Simulation summary

Task: estimate the r²SCAN+U result for InPu2F8 [Cm].
Answer: net moment 0.8 μB per atom